crystal & space group & case & method & third-law entropy at 298.15 K [J/(mol K)] & experiment \\
\hline
tetragonal ZrTaC$_{2}$ & #123 & - & PET-OMAD-S (machine-learned potential) & 74.16 & - \\
alpha-GeTe & #160 & at 1.5 GPa & PET-OMAD-S (machine-learned potential) & 86.72 & GeTe (trigonal, R3m) at ambient pressure: standard entropy 91 J/(mol K) \\
anti-CdI2-type Ta$_{2}$C & - & at 9 GPa & DFT (PBEsol) & 69.66 & Ta2C (α, hexagonal, P-3m1) at ambient pressure: standard entropy 81.6 J/(mol K) (298 K) \\
hcp Ru & P63/mmc & at 1.5 GPa & DFT (PBEsol) & 27.27 & Ru (hcp, P63/mmc) at ambient pressure: standard entropy 28.53 J/(mol K) (298 K) \\
InBN2 & P-4m2 & - & PET-OMAD-S (machine-learned potential) & 54.80 & - \\
tetragonal Hf$_{2}$Ge & #140 & - & DFT (PBEsol) & 107.10 & - \\
CuPt-ordered InGaP2 & R3m & - & PET-OMAD-S (machine-learned potential) & 119.72 & - \\
TiNbC2 & P4/mmm & - & DFT (PBEsol) & 58.40 & - \\
tetragonal Cd$_{3}$SnS$_{4}$ & #123 & - & DFT (PBEsol) & 308.32 & - \\
trigonal ordered CdS$_{0.5}$Te$_{0.5}$ & #156 & - & DFT (PBEsol) & 85.32 & - \\
4H diamond (C) & #194 & - & DFT (PBEsol) & 2.424 & C (graphite, P63/mmc): standard entropy 5.694 J/(mol K) (298 K) \\
NiAs-type PdSb & - & - & DFT (PBEsol) & 84.16 & - \\